PBEsol+DMFT gives Ir2Ni in Immm, orthorhombic an electronic specific-heat coefficient γ of 8.193 mJ/(mol K²).

PBEsol+DMFT gives NbSO in Pm an electronic specific-heat coefficient γ of 3.093 mJ/(mol K²).

PBEsol+DMFT gives RhNi2Pt2 in C2/m an electronic specific-heat coefficient γ of 33.750 mJ/(mol K²).

PBEsol+DMFT gives Rh2AlIn in P-3m1, trigonal an electronic specific-heat coefficient γ of 5.924 mJ/(mol K²).